DFT results

r2SCAN+rVV10 gives C$_{18}$H$_{24}$N$_{4}$O$_{8}$S$_{2}$ (space group P$\bar{1}$) a hull distance of 163 meV per atom, an energy of cohesion of 4.73 eV/atom and a mass per unit volume of 1.55 g/cm³.